Calculations on Ga3AsS3 (#17) with r2SCAN+rVV10 yield a ΔH_f of -0.67 eV atom⁻¹. Calculations on the Y-Sc-Al compound YSc5Al3 (#193) with r2SCAN yield a ΔH_f of -0.35 eV atom⁻¹. With r2SCAN, we obtain for NaLi2PbF8 (P2/m) a ΔH_f of -2.42 eV atom⁻¹. With optB88-vdW, we obtain for Re4Si7 (Cm) a ΔH_f of -0.28 eV atom⁻¹. Calculations on Al2WO6 (aluminum tungsten oxide) (#150) with r2SCAN yield a ΔH_f of -2.81 eV atom⁻¹. With r2SCAN, we obtain for the Ta-Mo compound TaMo15 (#221) a ΔH_f of -0.04 eV atom⁻¹. With mBEEF, we obtain for TaSe3 (tantalum triselenide) (#11) (remark: doubtful: it includes the strain energy of another functional's geometry) a ΔH_f of -0.56 eV atom⁻¹. With r2SCAN+rVV10, we obtain for C8H17N5O5Zn (#5) a ΔH_f of -0.44 eV atom⁻¹.